DFT results

| Compound | Space group | Method | Result |
|---|---|---|---|
| tetradymite-type Sb2Te2Se | - | vdW-DF3-opt2 | unit cell volume (hexagonal axes, Z = 3) 460.7 Å³ |
| GeSb2S4 | I-4m2 | PET-OMat-S (machine-learned potential) | volume of the unit cell (Z = 2) 328.9 Å³ |
| ZnNiP2O7 | P-1 | r2SCAN+U | cell volume 233.6 Å³; number of formula units Z 2; volume per atom 10.62 Å³ |
| Li2MgH4 | Pbam | DFT-r2SCAN | volume of the unit cell (Z = 2) 131.5 Å³ |